Task: estimate the r²SCAN result for Mg5 Pd6 Sc1 [P2/m].
Answer: magnetic moment per formula unit 0.00 μB

Task: estimate the LDA result for F1 O6 P2 Y1 [C2].
Answer: magnetic moment per formula unit 0.00 μB

Q: What does r2SCAN+rVV10 give for Br2 Mn9 Se8 [P2]?
A: The magnetic moment per formula unit is 0.00 μB.

Task: estimate the GGA-PBEsol result for Al1 Co4 Ti5 [P4/mmm] (remark: doubtful).
Answer: magnetic moment per formula unit 2.10 μB

Task: estimate the r²SCAN result for Eu1 Si4 Sr1 [I-4m2].
Answer: magnetic moment per formula unit 0.00 μB

Q: What does r2SCAN+rVV10 give for alpha-CrF4?
A: The magnetic moment per formula unit is 0.00 μB.

Task: estimate the r²SCAN result for Cr1 Cu1 S2 [R3m].
Answer: magnetic moment per formula unit 0.00 μB

Task: estimate the TM result for Mn2 S4 V1 [C2/m].
Answer: magnetic moment per formula unit 5.54 μB